First-principles data

Q: What does r2SCAN+rVV10 give for monoclinic TlAcGeS<sub>4</sub> (P2<sub>1</sub>/m, no. 11)?
A: The theoretical band gap is 2.38 eV.

Q: What does r2SCAN give for tetragonal MgFeNi₂C (P4/mmm)?
A: The net moment is 0.00 μB per atom.

Q: What does PET-OMat-S+D3(BJ) (machine-learned potential) give for tetragonal Al<sub>5</sub>PSb<sub>4</sub> (I-4, no. 82)?
A: The volume is 27.0 Å³ per atom.

Q: What does r2SCAN give for the (30-32) surface of Zr3BeB5 (P-62m)?
A: The work function is 3.79 eV.

Task: estimate the r2SCAN result for full-Heusler Ru<sub>2</sub>TiGa.
Answer: states at the Fermi level 0.79 per eV per atom

Q: What does r2SCAN give for rhombohedral Cs<sub>2</sub>CaZn<sub>3</sub>F<sub>12</sub> (R-3m, no. 166)?
A: The energy of formation is -2.72 eV per atom.

Task: estimate the r2SCAN result for cubic K<sub>3</sub>Ca<sub>4</sub>F<sub>12</sub> (Im-3, no. 204).
Answer: nearest neighbours (Ca–F) 2.24 Å and nearest neighbours (K–F) 2.70 Å

Task: estimate the r2SCAN result for trigonal Ti<sub>4</sub>Ga<sub>2</sub>CN (P-3m1, no. 164).
Answer: mean Bader charge (Ti) 1.49 e, mean Bader charge (Ga) -0.98 e, mean Bader charge (C) -2.06 e and mean Bader charge (N) -1.92 e

Q: What does r2SCAN+rVV10 give for amorphous Si73C27 at 2.199 g/cm³ (remark: a learned potential made the glass)?
A: The pressure is -5.5 GPa.

Task: estimate the r2SCAN+rVV10 with HSE06 band edges result for the Co_Sn defect in hexagonal La₃CuSnSe₇ (P6₃).
Answer: zero phonon line (electron capture at charge -1) 1.26 eV, relaxation energy (electron capture at charge -1) 0.28 eV, mean phonon energy (electron capture at charge -1) 19 meV, lower bound on the Huang Rhys factor (electron capture at charge -1) 14.5, classical barrier to nonradiative capture (electron capture at charge -1) 0.88 eV and emission peak if radiative (electron capture at charge -1) 0.98 eV

Q: What does r2SCAN give for cubic Mg<sub>2</sub>Pt<sub>6</sub>B (Fm-3m, no. 225) (remark: metallic, and in good metals electrons carry most of the heat)?
A: The electronic thermal conductivity by Wiedemann Franz at 300 K is 37 W/(m K), the bulk over shear modulus is 3.21, the longitudinal sound speed is 4.32 km/s, the transverse sound speed is 2.03 km/s, the mean sound speed is 2.28 km/s, the Debye temperature is 277 K and the minimum lattice thermal conductivity is 0.78 W/(m K).

Task: estimate the r2SCAN+rVV10 result for Ta2NiSe5 (Cmcm).
Answer: states at the Fermi level 0.18 per eV per atom